Computed values

1. Na₃SbS₄ in I4̄3m: LDA (remark: doubtful) electron effective mass 0.73 m₀
2. AlTaWTi in F4̄3m, in the TiWMoAl lattice: r2SCAN lowest optical-branch frequency at the BZ center (negative for an imaginary mode) 154.5 cm^-1
3. alpha-MnF₄: HSE06 maximum on-site magnetic moment 2.38 Bohr magnetons, magnetic polarization J 0.00 T, energy change from FM to the most stable non-FM ordering -2 meV per magnetic atom
4. MgCd3Ag4 in Im-3m: PBEsol bulk modulus B 92 GPa